Computed values

Formula; Symmetry; Method; Result
RuCu8; I4/mmm; GGA-PBEsol; volume of the unit cell (Z = 2) 209.3 Å³
In7GaO12; C2/c; r²SCAN; "volume of the unit cell 1014 Å³; number of formula units Z 4; volume per atom 12.67 Å³"
CuPt-ordered Ga2PAs; R3m; vdW-DF2; "volume of the unit cell (hexagonal axes) 292.3 Å³; number of formula units Z 3; volume per atom 24.36 Å³"
Zr2Fe12P7; P-6; r²SCAN; "volume of the unit cell 246.3 Å³; number of formula units Z 1"
Co5GaAs; P4/mmm, tetragonal; PET-OMat-S (machine-learned potential); volume of the unit cell (Z = 1) 85.57 Å³
Hf3MoSi2; P2/m; r²SCAN; "volume of the unit cell (Z = 1) 104.4 Å³; volume per atom 17.41 Å³"
ScBN2; P4/mmm, tetragonal; DFT-LDA; "volume of the unit cell 35.66 Å³; number of formula units Z 1"
CuFeO2; I-42d, tetragonal; r²SCAN+U; "volume of the unit cell 187.5 Å³; number of formula units Z 4; volume per atom 11.72 Å³"
Ba2Zn4Al2SiGe; Amm2; DFT-LDA; "volume of the unit cell (20 atoms) 407.4 Å³; volume per atom 20.37 Å³"
LiBaSrCuO4; Pmmm, orthorhombic; HSEsol; "volume of the unit cell (8 atoms) 109.5 Å³; volume per atom 13.69 Å³"
GeSiO4; C222_1, orthorhombic; PET-OMAD-S (machine-learned potential); "volume of the unit cell 349.7 Å³; number of formula units Z 4"
NbFe6Ge6; P6/mmm, hexagonal; GGA-PBE; volume of the unit cell (13 atoms) 176.8 Å³